1. anhydrite (CaSO4), Li interstitial, under the most favorable growth conditions for the defect: r²SCAN with HSE06 band edges (remark: further charges may be stable) formation energy with Fermi level at valence band top (charge +1) -3.03 eV
2. lithium tantalum oxide Li8Ta2O9 (P-1), substitutional Dy on the Li site, 2i, frac. coords. 0.29 0.63 0.05, growth conditions minimizing the defect's E_form: r²SCAN with HSE06 band edges (remark: further charges may be stable) formation energy with Fermi level at valence band top (charge +2) -6.60 eV, formation energy with Fermi level at valence band top (charge +1) -1.87 eV, formation energy with Fermi level at valence band top (charge 0) 3.18 eV
3. wurtzite GaP (P63mc), interstitial P, in the growth that favours it most: r²SCAN with HSE06 band edges formation energy with Fermi level at valence band top (charge +3) 3.24 eV, formation energy with Fermi level at valence band top (charge +2) 3.23 eV, formation energy with Fermi level at valence band top (charge +1) 2.90 eV, formation energy with Fermi level at valence band top (charge 0) 3.60 eV, formation energy with Fermi level at valence band top (charge -1) 4.76 eV
4. calcium magnesium selenide CaMgSe2 (R-3m), Se vacancy, under the most favorable growth conditions for the defect: r²SCAN with HSE06 band edges (remark: further charges may be stable) formation energy with Fermi level at valence band top (charge +2) -2.10 eV, formation energy with Fermi level at valence band top (charge +1) -0.41 eV, formation energy with Fermi level at valence band top (charge 0) 1.98 eV
5. chalcopyrite AlGaAs2, As vacancy, under the most favorable growth conditions for the defect: r²SCAN with HSE06 band edges (remark: further charges may be stable) formation energy with Fermi level at valence band top (charge +3) 1.98 eV, formation energy with Fermi level at valence band top (charge +2) 2.16 eV, formation energy with Fermi level at valence band top (charge +1) 2.24 eV, formation energy with Fermi level at valence band top (charge 0) 3.27 eV, formation energy with Fermi level at valence band top (charge -1) 4.17 eV, formation energy with Fermi level at valence band top (charge -2) 5.99 eV
6. sodium mercury oxide Na2HgO2 (I4/mmm), substitutional Dy on the Hg site, under the most favorable growth conditions for the defect: r²SCAN with HSE06 band edges (remark: further charges may be stable) formation energy with Fermi level at valence band top (charge +1) 1.38 eV
7. trigonal Ge2Sb2Te5, Sb vacancy, under the most favorable growth conditions for the defect: r²SCAN+rVV10 with HSE06 band edges formation energy with Fermi level at valence band top (charge 0) -0.01 eV, formation energy with Fermi level at valence band top (charge -1) -0.01 eV, formation energy with Fermi level at valence band top (charge -2) 0.00 eV, formation energy with Fermi level at valence band top (charge -3) 0.01 eV
8. Al7BN8 (Cm), P interstitial, under the most favorable growth conditions for the defect: r²SCAN with HSE06 band edges formation energy with Fermi level at valence band top (charge +2) -0.11 eV, formation energy with Fermi level at valence band top (charge +1) 1.73 eV, formation energy with Fermi level at valence band top (charge 0) 4.76 eV, formation energy with Fermi level at valence band top (charge -1) 8.11 eV
9. tungsten sulfide WS2 (P-6m2), substitutional O on the S site, Wyckoff site 2g, x = 0, y = 0, z = 0.4, growth conditions minimizing the defect's E_form: r²SCAN+rVV10 with HSE06 band edges formation energy with Fermi level at valence band top (charge 0) 0.45 eV
10. antiperovskite BiMg3N, native Bi interstitial, under the most favorable growth conditions for the defect: r²SCAN with HSE06 band edges (remark: further charges may be stable) formation energy with Fermi level at valence band top (charge +3) 5.96 eV, formation energy with Fermi level at valence band top (charge +2) 6.71 eV, formation energy with Fermi level at valence band top (charge +1) 6.57 eV
11. scandium indium selenide ScInSe2 (R3m), substitutional Zr on the Sc site, under the most favorable growth conditions for the defect: r²SCAN+rVV10 with HSE06 band edges formation energy with Fermi level at valence band top (charge +1) 0.07 eV, formation energy with Fermi level at valence band top (charge 0) 0.46 eV
12. ullmannite-type IrSbSe, substitutional N on the Se site, under the most favorable growth conditions for the defect: r²SCAN with HSE06 band edges formation energy with Fermi level at valence band top (charge +3) 3.38 eV, formation energy with Fermi level at valence band top (charge +2) 3.62 eV, formation energy with Fermi level at valence band top (charge +1) 3.62 eV, formation energy with Fermi level at valence band top (charge 0) 4.03 eV, formation energy with Fermi level at valence band top (charge -1) 4.72 eV